Task: estimate the r2SCAN meta-GGA result for hafnium indium carbide MAX phase.
Answer: cell volume V (Z = 2) 140.2 Å³

Q: What does PBE+D3 give for Bi3Ca (space group Pm-3m, cubic)?
A: The cell volume (Z = 1) is 122.9 Å³ and the volume per atom is 30.73 Å³.

Q: What does rev-vdW-DF2 give for TiO2 (titanium dioxide) (space group Fd-3m, cubic)?
A: The volume of the conventional unit cell (24 atoms) is 591.2 Å³.

Q: What does DFT (PBEsol) give for LiAgS (space group Pmn21)?
A: The unit cell volume (Z = 2) is 103.0 Å³.

Task: estimate the r2SCAN meta-GGA result for ZnBaSbAs (space group P4/nmm, tetragonal).
Answer: cell volume 220.0 Å³, number of formula units Z 2 and volume per atom 27.50 Å³

Task: estimate the DFT (PBEsol) result for Hg5Pb3S8 (space group P3m1, trigonal).
Answer: unit cell volume (Z = 1) 455.2 Å³

Q: What does r2SCAN meta-GGA give for K2LuCO7P (space group P21/m, monoclinic)?
A: The unit-cell volume (Z = 2) is 393.8 Å³.

Q: What does SevenNet-l3i5 (machine-learned potential) give for SnSi4C5 (space group I-4, tetragonal)?
A: The unit cell volume is 229.5 Å³, the number of formula units Z is 2 and the volume per atom is 11.47 Å³.